First-principles data

Bi2O2Se(103) covered by RbLaS2(10-11); r2SCAN+rVV10; interfacial work of separation: 0.876 J/m^2; shortest distance across the interface: 2.34 Å; interface dipole barrier: -1.11 eV
ZnAuCuNb in P4mm, tetragonal; r²SCAN; imaginary part of the interband dielectric function at 3 eV: 16; imaginary part of the interband dielectric function at 5 eV: 10
MgGeP2 (magnesium germanium diphosphide) in Amm2, orthorhombic; GGA-PBEsol; mean density of states in a window of roughly ±0.4 eV centred on E_F: 0.209 states/eV per atom; energy difference ΔE with respect to the I-42d ordered configuration: 121.6 meV per atom
C8H10CuN4O6 in P-1, triclinic; r2SCAN+rVV10; net magnetic moment μ: 0.03 μB/atom
GaZnMn2 in I4/mmm, tetragonal; r²SCAN; maximum magnetic moment on an individual atom: 3.59 Bohr magnetons; μ_0M_s: 0.00 T; unsigned degree of spin polarisation at E_F: 0.00 %; energy by which FM order is favored over the best competing order: -25 meV per magnetic atom
LaNbO4 in I41/a, interstitial Nb; DD-RSH-CAM; E(+5/+4) - E_VBM: 3.19 eV; E_CBM - E(+5/+4): 3.86 eV; E(+4/+3) - E_VBM: 3.25 eV; E_CBM - E(+4/+3): 3.80 eV; E(+3/+2) - E_VBM: 4.05 eV; E_CBM - E(+3/+2): 3.00 eV
Al3InP4S12Se4 in P1, on the lattice of Al3GaP4S12Se4; GGA-PBEsol; reciprocal of the direction-averaged inverse hole effective mass: 0.757 m_0; median of the optical transition energies: 5.393 eV
Ca6AuSb2 in P-62m; r2SCAN+rVV10; visible light transmittance of a 10 nm film: 54 %; hyperbolic window width: 0.23 eV; average interband ε₂ between 800 and 2500 nm: 19